First-principles data

Ca3P2 (C2/m, no. 12) by r²SCAN+rVV10 -> electron effective mass along the b axis 1.0 mₑ, me* (4° from [100]) 1.5 mₑ, electron effective mass at 4° from the normal to the ab plane 5.7 mₑ
KNaCo2Br8 (P1) by r²SCAN+U+rVV10 -> electron effective mass along the a axis 4.1 mₑ
Ba2UVO6 (R-3m, no. 166) by r²SCAN+U -> electron mass m* in the basal (ab) plane 2.9 mₑ, effective mass of electrons along the crystallographic c axis 2.1 mₑ
ZnC4O4·2H2O (C2/c, no. 15) by DFT-r2SCAN -> electron effective mass at 16° from the normal to the ab plane 6.5 mₑ, me* (16° from [100]) 8.7 mₑ, electron effective mass along the b axis 28 mₑ